Calculated properties

| Formula | Symmetry | Functional | Result |
|---|---|---|---|
| tetragonal MoNi2Ir | I-4m2, #119 | r2SCAN | unscreened plasma energy of free electrons 4.80 eV; least unscreened plasma energy over polarisations 4.53 eV; sunlight absorbed by an opaque piece 36 %; daylight through a 10 nm film 9 %; width of hyperbolic range 0.00 eV; mean interband ε2 from 800 to 2500 nm 46 |
| monoclinic Sc3Rh7As4 | C2/m, #12 | r2SCAN | unscreened plasma energy of free electrons 2.68 eV; least unscreened plasma energy over polarisations 2.00 eV; lowest plasmon 17.32 eV; sunlight absorbed by an opaque piece 45 %; daylight through a 10 nm film 21 %; width of hyperbolic range 0.00 eV |
| cubic TiIrPtZn | F-43m, #216 | r2SCAN | unscreened plasma energy of free electrons 4.70 eV; lowest plasmon 12.95 eV; sunlight absorbed by an opaque piece 46 %; daylight through a 10 nm film 26 %; mean interband ε2 from 800 to 2500 nm 28 |
| Sr2Cu4AgAs3 | P-4m2 | r2SCAN | unscreened plasma energy of free electrons 3.27 eV; least unscreened plasma energy over polarisations 1.68 eV; lowest plasmon 13.68 eV; sunlight absorbed by an opaque piece 55 %; daylight through a 10 nm film 36 %; width of hyperbolic range 0.17 eV |
| Sr3Al2Ge4 | C2/m | r2SCAN | unscreened plasma energy of free electrons 3.72 eV; least unscreened plasma energy over polarisations 2.09 eV; lowest plasmon 12.88 eV; sunlight absorbed by an opaque piece 51 %; daylight through a 10 nm film 36 %; width of hyperbolic range 0.00 eV |
| cubic BaSrMgSn | F-43m, #216 | r2SCAN | unscreened plasma energy of free electrons 2.10 eV; lowest plasmon 9.97 eV; sunlight absorbed by an opaque piece 44 %; daylight through a 10 nm film 22 %; mean interband ε2 from 800 to 2500 nm 23 |
| SbAsP2 | R3m | r2SCAN+rVV10 | unscreened plasma energy of free electrons 2.36 eV; least unscreened plasma energy over polarisations 1.92 eV; lowest plasmon 18.04 eV; interband onset 0.33 eV; sunlight absorbed by an opaque piece 49 %; daylight through a 10 nm film 14 % |
| orthorhombic HfNb2C2 | Immm, #71 | r2SCAN | unscreened plasma energy of free electrons 4.15 eV; least unscreened plasma energy over polarisations 2.57 eV; lowest plasmon 11.79 eV; sunlight absorbed by an opaque piece 48 %; daylight through a 10 nm film 28 %; width of hyperbolic range 0.00 eV |
| hexagonal CuNiO2 | P6_3/mmc, #194 | r2SCAN+U | unscreened plasma energy of free electrons 3.09 eV; least unscreened plasma energy over polarisations 2.80 eV; lowest plasmon 1.45 eV; width of clear window above plasmon 0.00 eV; plasmonic quality −ε1/ε2 at 633 nm 0.08; sunlight absorbed by an opaque piece 62 % |
| monoclinic Mg2Au2Ga3 | C2/m, #12 | r2SCAN | unscreened plasma energy of free electrons 6.46 eV; least unscreened plasma energy over polarisations 5.78 eV; lowest plasmon 12.22 eV; plasmonic quality −ε1/ε2 at 633 nm 0.44; sunlight absorbed by an opaque piece 28 %; daylight through a 10 nm film 17 % |
| Ca2Pt3ZnGe4 | P-4m2 | r2SCAN | unscreened plasma energy of free electrons 5.20 eV; least unscreened plasma energy over polarisations 4.14 eV; lowest plasmon 14.62 eV; plasmonic quality −ε1/ε2 at 633 nm 0.57; sunlight absorbed by an opaque piece 37 %; daylight through a 10 nm film 38 % |
| orthorhombic MgAg4Zn3 | Pmm2, #25 | r2SCAN | unscreened plasma energy of free electrons 7.86 eV; least unscreened plasma energy over polarisations 7.45 eV; lowest plasmon 8.93 eV; plasmonic quality −ε1/ε2 at 633 nm 1.0; sunlight absorbed by an opaque piece 22 %; daylight through a 10 nm film 28 % |
| tetragonal ZrIrCu2 | I4/mmm, #139 | r2SCAN | unscreened plasma energy of free electrons 4.81 eV; least unscreened plasma energy over polarisations 3.91 eV; lowest plasmon 15.32 eV; sunlight absorbed by an opaque piece 48 %; daylight through a 10 nm film 15 %; width of hyperbolic range 0.00 eV |
| Ca2CuSn6 | Amm2 | r2SCAN | unscreened plasma energy of free electrons 4.74 eV; least unscreened plasma energy over polarisations 2.20 eV; lowest plasmon 13.20 eV; plasmonic quality −ε1/ε2 at 633 nm 0.28; sunlight absorbed by an opaque piece 33 %; daylight through a 10 nm film 21 % |
| tetragonal La5Ni2As | I4/mcm, #140 | r2SCAN | unscreened plasma energy of free electrons 2.30 eV; least unscreened plasma energy over polarisations 1.65 eV; lowest plasmon 10.85 eV; plasmonic quality −ε1/ε2 at 633 nm 0.15; sunlight absorbed by an opaque piece 40 %; daylight through a 10 nm film 27 % |
| monoclinic LaY5Se6 | C2/m, #12 | r2SCAN | unscreened plasma energy of free electrons 5.49 eV; least unscreened plasma energy over polarisations 5.31 eV; lowest plasmon 2.73 eV; width of clear window above plasmon 0.00 eV; plasmonic quality −ε1/ε2 at 633 nm 1.7; sunlight absorbed by an opaque piece 32 % |